First-principles data

DFT-HSE06 gives Ca<sub>2</sub>Sb [I4/mmm] a hole mass in the heaviest direction of 1.5 m_e, a hole density of states mass of 2.7 m_e and an effective density of valence states at 300 K of 1.1e+20 per cm³.